Calculated properties

- SnLa₃N (P6₃/mmc): r²SCAN formation energy -1.11 eV per atom
- C24H16Cl4Hg2N6 (P-1): r2SCAN+rVV10 formation energy -0.05 eV per atom
- CsTlNiF6 (Imma): r2SCAN+U formation energy -2.38 eV per atom
- Zn₆Au₃Ag (P2₁/m): r²SCAN formation energy -0.16 eV per atom
- Fe₂HgRbBr₈ (P1̄): r2SCAN+U+rVV10 formation energy -0.85 eV per atom
- rhombohedral bismuth selenide: r2SCAN+rVV10 formation energy -0.44 eV per atom [experiment: formation enthalpy = -145.5 kJ/mol (298.15 K)]
- VRuTaN₃ (P3): MS2 (remark: doubtful: it includes the strain energy of another functional's geometry) formation energy -0.52 eV per atom
- CsRbMg2P2 (P4mm): GGA-PBEsol formation energy -0.64 eV per atom